First-principles data

Experiment gives AlMgLiH6 (P321) a formation enthalpy of -0.2147 eV/atom. r²SCAN gives AlMgLiH6 (space group P63, #173) a ΔHf of -0.19 eV atom⁻¹. Measurements on GeTe (R3m) find a formation enthalpy of -33.4 kJ/mol (298 K). r2SCAN+rVV10 gives germanium telluride (space group P3m1, #156) a ΔHf of 0.03 eV atom⁻¹. r²SCAN gives Zn2AuPt (space group Cmmm, #65) a ΔHf of -0.41 eV atom⁻¹. LDA predicts that Ca4CsAs3 (space group P4/mmm, #123) (remark: doubtful: it includes the strain energy of another functional's geometry) has a ΔHf of -0.93 eV atom⁻¹.